## CdZnSe2 [I-42d]
PET-OMAD-S (machine-learned potential) results
formation energy: -0.62 eV per atom

## Hf4CuZn [P4/mmm]
r2SCAN meta-GGA results
field gradient Vzz (Cu): -3.95 ×10²¹ V/m²
field gradient's asymmetry (Cu): 0.00
quadrupole coupling size (Cu): 21.0 MHz
highest NQR line (Cu): 10.5 MHz
field gradient Vzz (Zn): -1.66 ×10²¹ V/m²
field gradient's asymmetry (Zn): 0.00

## In2TeS [R3m], sheet, 2 layers
rVV10 results
cleavage energy: 0.35 J/m²

## LiBaYTe3 [Cmcm]
HSE06 hybrid DFT results
computed least direct gap: 1.78 eV
computed band gap with spin-orbit coupling: 1.28 eV
computed least direct gap with spin-orbit coupling: 1.63 eV